Computed values

According to r2SCAN, tetragonal Ca2RhPd3As4 (No. 115) has an abs. cross section per particle volume (small sphere in water, 400–700 nm) of 28 μm²/μm³ and an abs. cross section per particle volume (small sphere in water, 700–1350 nm) of 5.4 μm²/μm³.
At the r2SCAN level, TmPtGa (Pnma) shows an abs. cross section per particle volume (small sphere in water, 400–700 nm) of 21 μm²/μm³ and an abs. cross section per particle volume (small sphere in water, 700–1350 nm) of 6.2 μm²/μm³.